Computed values

1. Nb3Pt on O-terminated diamond(111): r2SCAN with HSE06 band edges (remark: this method failed its lab check) electron barrier 3.40 eV, hole barrier 1.90 eV
2. cubic HfB12(100) on a monoclinic TaON(100) substrate: r2SCAN+rVV10 with HSE06 band edges (remark: this method failed a lab check: a barrier's change between two metals on one substrate) electron barrier 0.314 eV, hole barrier 2.76 eV
3. AlGaN2(000-1)–Pd2Ga interface: r2SCAN with HSE06 band edges (remark: this method failed its lab check) electron barrier 3.01 eV, hole barrier 1.18 eV
4. P21/m MoTe2(001) on Pmn21 Ag3PS4(110): r2SCAN+rVV10 with HSE06 band edges (remark: this method failed a lab check: a barrier's change between two metals on one substrate) electron barrier 1.69 eV, hole barrier 0.60 eV
5. In(101) on a BN(110) (zinc blende structure) substrate: r2SCAN+rVV10 with HSE06 band edges electron barrier 2.09 eV
6. TiSi on diamond(110): r2SCAN with HSE06 band edges (remark: this method failed its lab check) electron barrier 4.16 eV, hole barrier 1.13 eV
7. SiGe3 covered by a-Si0.9Mg0.1O1.9: r2SCAN with hybrid band edges (remark: a learned potential made the glass; this method failed its lab check) electron barrier 3.757 eV, hole barrier 4.295 eV
8. ZnTe(001)–Ti2AlN interface: r2SCAN with HSE06 band edges (remark: this method failed a lab check: a barrier's change between two contacts on one III–V crystal; this method failed a lab check: a barrier's change between two nitrides or other such compounds on Si or Ge) electron barrier 1.24 eV, hole barrier 0.72 eV
9. Si(110)–Hf5Ge3 interface: r2SCAN with HSE06 band edges electron barrier 0.65 eV, hole barrier 0.47 eV
10. c-BN(001)–NiP interface: r2SCAN with HSE06 band edges (remark: this method failed its lab check) electron barrier 3.02 eV, hole barrier 2.77 eV
11. fcc Ag(100) on a tetragonal Sr2TiO4(001) substrate, lattice match 2: r2SCAN+rVV10 with HSE06 band edges (remark: this method failed a lab check: a barrier's change between two metals on one substrate) electron barrier 0.909 eV, hole barrier 2.63 eV
12. cubic SrTl(100) on a monoclinic As2Se3(010) substrate: r2SCAN+rVV10 with HSE06 band edges (remark: this method failed a lab check: a barrier's change between two metals on one substrate) electron barrier 0.88 eV, hole barrier 1.09 eV
13. AlGaN2(10-10)–ScPt interface: r2SCAN with HSE06 band edges (remark: this method failed its lab check) electron barrier 2.01 eV, hole barrier 2.18 eV
14. Si(110)–NbRh3 interface: r2SCAN with HSE06 band edges (remark: this method failed its lab check) electron barrier 0.64 eV, hole barrier 0.48 eV
15. Tl(0001) on a Sb2O3(100) (valentinite structure) substrate: r2SCAN+rVV10 with HSE06 band edges electron barrier 0.912 eV
16. cubic VN(100) on a monoclinic ZrO2(110) substrate: r2SCAN+rVV10 with HSE06 band edges (remark: this method failed a lab check: a barrier's change between two metals on one substrate) electron barrier 1.51 eV, hole barrier 3.69 eV
17. bcc Ta(110) on a rhombohedral LaAlO3(10-14) substrate: r2SCAN+rVV10 with HSE06 band edges (remark: this method failed a lab check: a barrier's change between two metals on one substrate) electron barrier 0.92 eV, hole barrier 4.32 eV
18. B2 ErMg(110) on a chalcopyrite CuAlTe2(110) substrate: r2SCAN+rVV10 with HSE06 band edges (remark: this method failed a lab check: a barrier's change between two metals on one substrate; 4f levels left out) electron barrier 0.918 eV, hole barrier 1.19 eV
19. AlGaN2(000-1)–YPt2 interface: r2SCAN with HSE06 band edges (remark: this method failed its lab check) electron barrier 0.84 eV, hole barrier 3.34 eV
20. Pm-3n W(100) on Fm-3m TbN(100): r2SCAN+rVV10 with HSE06 band edges (remark: this method failed a lab check: a barrier's change between two metals on one substrate; 4f levels left out) electron barrier -0.32 eV, hole barrier 1.05 eV
21. 4H-SiC(000-1)–RuSb interface: r2SCAN with HSE06 band edges (remark: this method failed its lab check) electron barrier 1.55 eV, hole barrier 1.59 eV
22. Pt3Sn(111) on a LiF(001) (rock salt structure) substrate: r2SCAN+rVV10 with HSE06 band edges electron barrier 6.73 eV
23. tetragonal ZrAl3(101) on a cubic ZrO2(110) substrate: r2SCAN+rVV10 with HSE06 band edges (remark: this method failed a lab check: a barrier's change between two metals on one substrate) electron barrier 0.51 eV, hole barrier 4.48 eV
24. β-Ga2O3(100)–Be5Au interface: r2SCAN with HSE06 band edges (remark: this method failed its lab check) electron barrier -0.14 eV, hole barrier 4.33 eV